DFT results

1. monoclinic GaPd2Sr2 (space group No. 15): MACE-MPA-0 (machine-learned potential) cell volume 495.6 Å³, number of atoms in the cell 20, volume per atom 24.78 Å³
2. tetragonal Nb2LaSi2C (space group No. 123): vdW-DF2 volume of the unit cell 113.1 Å³, number of atoms in the cell 6
3. antifluorite Sr2Si: r2SCAN+rVV10 cell volume V 439.0 Å³, number of atoms in the cell 12
4. monoclinic SnCa2SeS2 (space group No. 5): r2SCAN unit cell volume 595.4 Å³, number of atoms in the cell 24
5. monoclinic Au6AgRbS4 (space group No. 8): PBE volume of the conventional unit cell (24 atoms) 670.0 Å³
6. tetragonal AuKC2 (space group No. 123): r2SCAN unit cell volume (4 atoms) 93.87 Å³
7. monoclinic W3Nb3C2N4 (space group No. 8): r2SCAN unit cell volume (24 atoms) 251.1 Å³
8. CsKNa2Se2 (space group P21/m): r2SCAN volume of the conventional unit cell 377.1 Å³, number of formula units Z 2
9. cubic GaZnPdNi (space group No. 216): r2SCAN volume of the unit cell 208.6 Å³, number of formula units Z 4
10. tetragonal Pt3Ir3Ta2B2 (space group No. 99): MACE-MPA-0 (machine-learned potential) cell volume V 155.8 Å³, number of formula units Z 1
11. tetragonal RbKH2F4 (space group No. 97): r2SCAN unit-cell volume (16 atoms) 230.5 Å³, volume per atom 14.41 Å³
12. Ge2P2Se6 (space group R-3): r2SCAN+rVV10 cell volume V (hexagonal axes, Z = 3) 750.9 Å³
13. La3Pd7Ag2 (space group R-3m): r2SCAN conventional cell volume (hexagonal axes) 708.5 Å³, number of atoms in the cell 36
14. trigonal PtRu2SiP (space group No. 156): r2SCAN unit cell volume 71.85 Å³, number of formula units Z 1
15. rhombohedral GeBiSbTe4 (space group No. 160): rev-vdW-DF2 unit cell volume (hexagonal axes, Z = 3) 667.8 Å³
16. monoclinic Zr4BN2 (space group No. 12): r2SCAN unit-cell volume 207.2 Å³, number of atoms in the cell 14, volume per atom 14.80 Å³